{"compound": "SrSnSe₂", "space_group": "No. 14", "method": "r2SCAN+rVV10", "energy separation between the two highest valence bands [eV]": 0.18}
{"compound": "Rb2BaCdAs2", "space_group": "Pmc21", "method": "r2SCAN+rVV10", "energy separation between the two highest valence bands [eV]": 0.04}
{"compound": "PtGeAs", "space_group": "Pbca", "method": "DFT-r2SCAN", "energy separation between the two highest valence bands [eV]": 0.36}
{"compound": "RbKSiS₃", "space_group": "No. 12", "method": "r2SCAN+rVV10", "energy separation between the two highest valence bands [eV]": 0.00}
{"compound": "CaCu₂SiS₄", "space_group": "No. 121", "method": "DFT-r2SCAN", "energy separation between the two highest valence bands [eV]": 0.41}
{"compound": "VOF₃", "space_group": "No. 76", "method": "DFT-r2SCAN", "energy separation between the two highest valence bands [eV]": 0.02}
{"compound": "C₁₇H₁₂O₅", "space_group": "No. 4", "method": "r2SCAN+rVV10", "energy separation between the two highest valence bands [eV]": 0.00}
{"compound": "C₁₄H₁₀N₂O₂", "space_group": "No. 2", "method": "r2SCAN+rVV10", "energy separation between the two highest valence bands [eV]": 0.32}
{"compound": "Na2BaBr4", "space_group": "Cmcm", "method": "r2SCAN+rVV10", "energy separation between the two highest valence bands [eV]": 0.00}
{"compound": "BiIn₂Se₄I", "space_group": "No. 62", "method": "r2SCAN+rVV10", "energy separation between the two highest valence bands [eV]": 0.00}
{"compound": "Y₆PoO₁₂", "space_group": "No. 148", "method": "DFT-r2SCAN", "energy separation between the two highest valence bands [eV]": 0.00}
{"compound": "beta-Y2Si2O7", "space_group": "C2/m", "method": "DFT-r2SCAN", "energy separation between the two highest valence bands [eV]": 0.07}
{"compound": "Sr₃MgGe₂", "space_group": "No. 72", "method": "DFT-r2SCAN", "energy separation between the two highest valence bands [eV]": 0.13}
{"compound": "Pb₂SnO₄", "space_group": "No. 135", "method": "DFT-r2SCAN", "energy separation between the two highest valence bands [eV]": 0.00}
{"compound": "ordered Mg₀.₇₅Hg₀.₂₅S", "space_group": "No. 31", "method": "DFT-r2SCAN", "energy separation between the two highest valence bands [eV]": 0.00}
{"compound": "MgIn₂S₄", "space_group": "No. 166", "method": "r2SCAN+rVV10", "energy separation between the two highest valence bands [eV]": 0.00}